FeGaPtRh (I-4m2) / r²SCAN / volume per atom 13.9 Å³/atom